First-principles data

compound; symmetry; functional; remark; result
trigonal CoPtCu; P3m1, #156; PBE; not the ground state; "cell volume 39.51 Å³; number of formula units Z 1"
monoclinic BaCaSn3O8; Cm, #8; PBEsol; -; "unit-cell volume 388.3 Å³; number of atoms in the cell 26"